DFT results

Compound & Space group & Theory & Result \\
\hline
In8As2PSb5 & Cm, monoclinic & PET-MAD-S 1.6+D3(BJ) (machine-learned potential) & conventional cell volume (32 atoms) 1008 Å³ \\
CoYSi2 & Cmcm, orthorhombic & r2SCAN meta-GGA & conventional cell volume (Z = 4) 257.6 Å³; volume per atom 16.10 Å³ \\